DFT results

Y4HfIr5 (space group No. 123) by r2SCAN meta-GGA => permittivity at 633 nm (ε1) -6.4, permittivity at 633 nm (ε2) 12
SnPtS4 (space group No. 12) by OFR2 => onset of strong absorption (10 per μm) 1.695 eV, reflectance at 589 nm 39.74 %, refractive index at 589 nm 3.964, extinction coefficient at 589 nm 1.293, refractive index at 193 nm 2.039, extinction coefficient at 193 nm 1.990